{"formula": "Ca3RuO6", "sg": "R-3", "xc": "r²SCAN", "unit-cell volume (hexagonal axes) [Å³]": 819.0, "number of atoms in the cell": 60}
{"formula": "WReTe4", "sg": "No. 160", "xc": "r²SCAN+rVV10", "unit-cell volume (hexagonal axes) [Å³]": 470.8, "number of formula units Z": 3}
{"formula": "DyMnZn4", "sg": "Pmma", "xc": "GGA-PBE", "unit-cell volume [Å³]": 211.3, "number of atoms in the cell": 12}
{"formula": "ZnO2", "sg": "No. 225", "xc": "MACE-MPA-0 (machine-learned potential)", "unit-cell volume (Z = 4) [Å³]": 126.3}
{"formula": "CaPd4Ge2", "sg": "No. 136", "xc": "r²SCAN", "unit-cell volume (Z = 2) [Å³]": 240.4}
{"formula": "BaZnCl4", "sg": "No. 52", "xc": "r²SCAN+rVV10", "unit-cell volume [Å³]": 670.6, "number of atoms in the cell": 24, "volume per atom [Å³]": 27.94}
{"formula": "Sc2RhZn", "sg": "No. 123", "xc": "PET-OMat-S (machine-learned potential)", "unit-cell volume [Å³]": 71.19, "number of atoms in the cell": 4}
{"formula": "MgFe2O3", "sg": "No. 71", "xc": "GGA-PBEsol", "unit-cell volume [Å³]": 113.4, "number of atoms in the cell": 12}
{"formula": "Cs2HfO3", "sg": "No. 63", "xc": "MACE-MPA-0 (machine-learned potential)", "unit-cell volume [Å³]": 536.0, "number of formula units Z": 4}
{"formula": "CeAu2Ge2", "sg": "Fmmm", "xc": "r²SCAN", "remark": "doubtful", "unit-cell volume (Z = 4) [Å³]": 411.9, "volume per atom [Å³]": 20.59}
{"formula": "Ba6Mn2N6O", "sg": "No. 148", "xc": "r²SCAN", "unit-cell volume (hexagonal axes) [Å³]": 940.4, "number of formula units Z": 3}
{"formula": "K3Al5Te8", "sg": "No. 5", "xc": "r²SCAN+rVV10", "unit-cell volume [Å³]": 1000, "number of atoms in the cell": 32, "volume per atom [Å³]": 31.26}